First-principles data

DFT-r2SCAN run on Au1 Bi1 F6 [C2/c] finished: magnetic moment = 0.00 μB/formula unit
DFT-r2SCAN run on Hf6 N1 Zn6 [Fd3̄m] (remark: the magnetic order is undecided) finished: net moment = 1.31 μB/formula unit
DFT-r2SCAN run on PdPt5 [P-3m1] (remark: the magnetic order is undecided) finished: net magnetic moment = 1.84 μB per formula unit
r²SCAN+D3 run on shandite-type Co₃Sn₂S₂ finished: total magnetic moment = 1.00 μB per formula unit
DFT-r2SCAN run on Hf2TiInC [P4/mmm] finished: total magnetic moment per formula unit = 0.00 μB
DFT-PBEsol run on Co11 Pb5 [Pm3̄m] (remark: another spin order may be lower) finished: total spin moment per formula unit = 14.47 μB
DFT-r2SCAN run on GdUN2 [R-3m] (remark: the magnetic order is undecided) finished: total spin moment per formula unit = 0.00 μB
TASK run on S1 Se3 V2 [Pmn2₁] (remark: another spin order may be lower) finished: magnetic moment per formula unit = 2.17 μB